Simulation summary

tetragonal ScCo₂Si₂ in No. 139 was studied in PBEsol+DMFT, where its electronic heat capacity coefficient γ equals 7.530 mJ/(mol K²).
hexagonal Ti₂RuNiAl₂ in No. 187 was studied in PBEsol+DMFT, where its electronic heat capacity coefficient γ equals 12.534 mJ/(mol K²).